{"compound": "Mg2ZnF6", "space_group": "Pnnm", "system": "holes", "method": "HSE06 with spin–orbit coupling", "remark": "The holes are so heavy that they may hop rather than move in bands, which the calculation assumes", "maximum S²σ/τ at room temperature [×10¹⁰ W/(m K² s)]": 12, "maximum S²σ/τ at 600 K [×10¹⁰ W/(m K² s)]": 11, "maximum S²σ/τ at 900 K [×10¹⁰ W/(m K² s)]": 8.5}
{"compound": "LiLaIn2Br6", "space_group": "#14", "method": "r2SCAN+rVV10", "average Bader volume of Li [Å³]": 4.0, "average Bader volume of La [Å³]": 21.4, "average Bader volume of In [Å³]": 30.5, "average Bader volume of Br [Å³]": 38.5}
{"compound": "YCu5(0001)/cubic germanium telluride (111)", "method": "r2SCAN+rVV10", "shortest nearest-neighbor distance across the interface [Å]": 2.49, "interfacial dipole shift [eV]": 0.36}
{"compound": "Sc2Te2S", "space_group": "#166", "method": "vdW-DF-cx", "N(E) within ~0.2 eV of EF [states/eV per atom]": 0.109}
{"compound": "CoGa(110)/copper(110)", "method": "r2SCAN+rVV10", "ideal work of separation [J m⁻²]": 3.09, "shortest nearest-neighbor distance across the interface [Å]": 2.36, "V_CPD [eV]": 0.444}
{"compound": "La2Zn3Al6", "space_group": "P-62m", "system": "(0001) surface", "method": "r²SCAN", "specific surface energy [J m⁻²]": 1.30}
{"compound": "IrZn2Ga", "space_group": "#194", "method": "r²SCAN", "heat of formation [eV/atom]": -0.33}
{"compound": "Hf3Rh2Ga3", "space_group": "P-62m", "method": "r²SCAN", "L*": 79, "CIELAB a*": 2, "yellowness (b*)": 3, "CIELAB chroma C*": 4}
{"compound": "KYHP3O10", "space_group": "P-1", "system": "holes", "method": "r2SCAN with spin–orbit coupling", "remark": "The holes are so heavy that they may hop rather than move in bands, which the calculation assumes", "thermoelectric power (TEP) at room temperature with doping of 1e+18 per cubic centimetre [μV/K]": 687, "thermoelectric power (TEP) at room temperature with doping of 1e+19 per cubic centimetre [μV/K]": 488, "thermoelectric power (TEP) at room temperature with doping of 1e+20 per cubic centimetre [μV/K]": 292, "thermoelectric power (TEP) at room temperature with doping of 1e+21 per cubic centimetre [μV/K]": 102}
{"compound": "InSb2S4Cl(10-1) slab", "space_group": "#12", "system": "SCl-terminated, with Sb beneath", "method": "r2SCAN+rVV10", "shift of the outer Cl atoms toward the vacuum, relative to the slab midplane [Å]": -0.10, "shift of the outer S atoms toward the vacuum, relative to the slab midplane [Å]": 0.00}
{"compound": "K3TaO8", "space_group": "I-42m", "method": "WC", "average volume per atom [Å3/atom]": 14.8}
{"compound": "YPt5Al2(101) slab", "space_group": "#139", "system": "terminated by a half layer of Pt, with Pt and Al beneath", "method": "r²SCAN", "azimuthally averaged tensile surface stress [N/m]": 1.8}
{"compound": "Ba3Fe2GaO9", "space_group": "#164", "method": "r2SCAN+U", "d(log moment)/d(log volume)": 0.55, "bulk modulus (K) [GPa]": 141}
{"compound": "palmierite-type barium orthovanadate", "method": "r2SCAN with spin–orbit coupling", "spin splitting ΔEVB [meV]": 0.00, "spin-splitting parameter α of the valence band [eV Å]": 0.00, "magnitude of the conduction-band spin splitting [meV]": 0.00, "SOC-induced spin-splitting parameter α (conduction band) [eV Å]": 0.00}
{"compound": "Cs2MgF4", "space_group": "#139", "method": "HSE", "calculated smallest direct gap [eV]": 8.60}
{"compound": "BaCdAs2O7", "space_group": "P-1", "method": "r²SCAN", "number of electrons in occupied 5p states per Ba atom": 5.9, "normalized first moment of the occupied Ba 5p projected density of states about the VBM [eV]": -9.89, "number of electrons in occupied 4d states per Cd atom": 9.9, "normalized first moment of the occupied Cd 4d projected density of states about the VBM [eV]": -5.82, "number of electrons in occupied 4s states per As atom": 0.5, "normalized first moment of the occupied As 4s projected density of states about the VBM [eV]": -8.20}
{"compound": "a-Zr0.67Sc0.21Hf0.12O0.776N0.746", "method": "r²SCAN", "remark": "a learned potential made the glass", "εs": 29.988}
{"compound": "NiPtSbO6", "space_group": "P42nm", "method": "r2SCAN+U", "orbital-resolved DOS at EF for Ni 3d (eV⁻¹ per Ni atom)": 0.16, "orbital-resolved DOS at EF for Pt 5d (eV⁻¹ per Pt atom)": 0.57, "orbital-resolved DOS at EF for Sb 5s (eV⁻¹ per Sb atom)": 0.001, "orbital-resolved DOS at EF for Sb 5p (eV⁻¹ per Sb atom)": 0.011, "orbital-resolved DOS at EF for O 2p (eV⁻¹ per O atom)": 0.18}
{"compound": "LiNdTi2O6", "space_group": "#26", "method": "r²SCAN", "remark": "4f levels left out", "Ps [μC cm⁻²]": 68.1, "switching energy barrier ΔE (upper limit) [meV atom⁻¹]": 34.6, "polar well depth ΔE per atom (upper bound) [meV atom⁻¹]": 34.6, "upper bound on the theoretical polarization switching field [MV/cm]": 11.2, "nonpolar reference energy per atom above the polar state [meV atom⁻¹]": 34.6}
{"compound": "La2InSn5", "space_group": "Pbam", "method": "r²SCAN", "number of electrons in occupied 5d states per La atom": 2.4, "occupied La 5d band center relative to the Fermi level [eV]": -2.85, "number of electrons in occupied 4f states per La atom": 0.2, "occupied La 4f band center relative to the Fermi level [eV]": -1.25, "number of electrons in occupied 5s states per In atom": 1.3, "occupied In 5s band center relative to the Fermi level [eV]": -5.18}
{"compound": "Ca2Zn7Al", "space_group": "P-4m2", "method": "SevenNet-0 (machine-learned potential)", "bulk modulus B0 [GPa]": 54}
{"compound": "Cs4KMn3Br12", "space_group": "#229", "method": "r2SCAN+U+rVV10", "EFG asymmetry parameter η at the Mn site": 0.00, "unsigned quadrupole coupling constant (QCC) of Mn [MHz]": 38.6, "highest-frequency Mn NQR line [MHz]": 11.6}
{"compound": "Li4Au2InAl", "space_group": "#115", "method": "r²SCAN", "average volume per atom [Å3/atom]": 15.8}
{"compound": "Pd4BiAs3", "space_group": "Imm2", "method": "r²SCAN", "Drude plasma energy ħΩ_p [eV]": 3.87, "vF,rms [×10⁵ m/s]": 5.02, "ρ·λ [×10⁻¹⁶ Ω m²]": 18.2, "plasma frequency along the direction where it is lowest [eV]": 3.12, "largest intraband plasma frequency [eV]": 4.92, "ρλ product along the best axis [×10⁻¹⁶ Ω m²]": 12.4}
{"compound": "Cu2Cr3TiS8", "space_group": "#166", "method": "r2SCAN with spin–orbit coupling", "anisotropy constant K [MJ/m³]": -0.073, "anisotropy energy E_ani [meV per magnetic atom]": -0.037, "spin-only saturation magnetization μ₀M_s [T]": 0.39}
{"compound": "layered LiRhO2", "space_group": "R-3m", "system": "at 300 K", "method": "r²SCAN", "median speed of the phonons responsible for heat conduction along the easiest heat-flow direction [km/s]": 3.1, "median heat-carrier lifetime in the most thermally conductive direction [ps]": 1.6}
{"compound": "Na2NiPdH6", "space_group": "#225", "method": "HSE", "calculated E_gap [eV]": 0.00}
{"compound": "colquiriite-type LiCaGaF6", "method": "r²SCAN", "average vibrational frequency of the lithium atoms [1/cm]": 369, "average vibrational frequency of the calcium atoms [1/cm]": 225, "average vibrational frequency of the gallium atoms [1/cm]": 260, "average vibrational frequency of the fluorine atoms [1/cm]": 300}
{"compound": "CaAg2", "space_group": "#74", "system": "v_Ag⁰, 24-atom supercell, Ag-rich conditions", "method": "optB88-vdW", "remark": "doubtful: it includes the strain energy of another functional's geometry", "formation energy E_f [eV]": 0.69}
{"compound": "Ca2PdCu3As4", "space_group": "#115", "method": "r²SCAN", "imaginary part of the interband dielectric function at 3 eV": 11, "imaginary part of the interband dielectric function at 5 eV": 7.3}
{"compound": "PaVO5", "space_group": "#15", "method": "r²SCAN", "energy separation between the two highest valence bands [eV]": 0.27}
{"compound": "Si2O3(OH)2", "space_group": "#5", "method": "r2SCAN+rVV10", "in-plane electron effective mass [m₀]": 0.54, "electron DOS effective mass [m₀]": 0.53, "effective density of states for electrons at room temperature [per cm³]": 9.8e+18, "energy separation to the next conduction band [eV]": 2.62, "hole effective mass [m₀]": 8.8, "hole eff. mass (in-plane) [m₀]": 6.2}